Simulation summary

r2SCAN run on amorphous Fe76P15B9 (remark: a learned potential made the glass; this method failed its lab check) finished: vibrational contribution to the thermal conductivity at 300 K = 0.88 W m⁻¹ K⁻¹